Calculated properties

1. 2H delafossite copper indium oxide: SevenNet-l3i5+D3(BJ) (machine-learned potential) unit cell volume (Z = 2) 110.8 Å³
2. tetragonal NiBaPF (P4/nmm): HISS volume of the conventional unit cell (8 atoms) 151.1 Å³